First-principles data

Al1 H8 Li1 N4 in P2_1/c / HSE06 / computed band gap of the monolayer 4.78 eV